Calculated properties

According to PBEsol, Hf5Mo2 (I4/mmm) has a lowest optical phonon at the zone centre (negative if imaginary) of 48.15 cm⁻¹.

According to r2SCAN, Ag2RuV (P4/nmm) has an absorption of a small sphere in water (400 to 700 nm) of 13 μm²/μm³ and an absorption of a small sphere in water (700 to 1350 nm) of 3.6 μm²/μm³.

According to r2SCAN+rVV10 with HSE06 band edges, V_Cd in CdSe2Zn (P-4m2) (remark: further charges may be stable) has a transition level above valence band (-1/-2) of 0.88 eV and a transition level below conduction band (-1/-2) of 0.97 eV.

According to HSE06, Al_Zr–Al_Hf in HfZrO4 (HZO) (Pc) (alloy in an ordered configuration) (remark: the host may rearrange around Al_Hf–Al_Zr(0); the host may rearrange around Al_Hf(+1); the host may rearrange around Al_Zr(+1)) has a binding energy (positive if they attract) (Fermi level at the host's own trapped hole's level) of 0.79 eV.